{"compound": "HfSnS3", "space_group": "Pnma, No. 62", "method": "r2SCAN+rVV10", "1D u_rms(Hf) at 0 K [Å]": 0.035, "1D u_rms(Sn) at 0 K [Å]": 0.048, "1D u_rms(S) at 0 K [Å]": 0.051}